| Crystal | Symmetry | Theory | Remark | Result |
|---|---|---|---|---|
| orthorhombic sodium manganese trifluoride | Imma | r2SCAN meta-GGA | - | volume of the conventional unit cell 258.6 Å³; number of formula units Z 4 |
| monoclinic AlB₄N₃Sb₂ | Cm | rev-vdW-DF2 | - | volume of the conventional unit cell 293.9 Å³; number of formula units Z 2 |
| orthorhombic W₃Mo₃PtAg | Pmmm | EAM (force field) | - | volume of the conventional unit cell (Z = 1) 136.9 Å³ |
| CuZnF6 | R-3 | r2SCAN meta-GGA | - | volume of the conventional unit cell (hexagonal axes, 24 atoms) 278.6 Å³ |
| tetragonal Ba₂SeF₂ | I4/mmm | PET-MAD-S 1.6+D3(BJ) (machine-learned potential) | - | volume of the conventional unit cell 241.2 Å³; number of formula units Z 2 |
| monoclinic ordered Li₂Si₀.₅Ge₀.₅S₃ | Cm | PBEsol+D3(BJ) | - | volume of the conventional unit cell (24 atoms) 452.1 Å³ |
| rhombohedral GaAlO₃ | R-3 | SevenNet-0 (machine-learned potential) | - | volume of the conventional unit cell (hexagonal axes) 282.6 Å³; number of formula units Z 6 |
| orthorhombic MgZn₂Ge₃ | Cmmm | OFR2 | - | volume of the conventional unit cell (12 atoms) 205.4 Å³ |
| monoclinic Li₇Ag₅Se₆ | C2 | r2SCAN meta-GGA | - | volume of the conventional unit cell 702.4 Å³; number of formula units Z 2; volume per atom 19.51 Å³ |
| MnInAl | P42/mmc | HSE06 hybrid DFT | not the ground state; doubtful | volume of the conventional unit cell (Z = 2) 126.7 Å³ |
| cubic MnRhCoAl | F-43m | DFT-LDA | - | volume of the conventional unit cell 191.0 Å³; number of formula units Z 4; volume per atom 11.94 Å³ |
| tetragonal TiNb₃O₄ | I4/mmm | r2SCAN meta-GGA | - | volume of the conventional unit cell (Z = 6) 584.2 Å³ |
| rhombohedral Cs₂BaW₂O₈ | R-3m | r2SCAN meta-GGA | - | volume of the conventional unit cell (hexagonal axes) 778.8 Å³; number of atoms in the cell 39 |
| orthorhombic Ga₅Al₃Sb₈ | Amm2 | PET-OMAD-S (machine-learned potential) | - | volume of the conventional unit cell 919.8 Å³; number of formula units Z 2 |
| Ba2Cu2HfSe5 | C2/m | DFT (PBEsol) | - | volume of the conventional unit cell (20 atoms) 478.4 Å³ |
| HfZr2TiS8 | Pmm2 | DFT (PBEsol) | - | volume of the conventional unit cell 225.7 Å³; number of formula units Z 1 |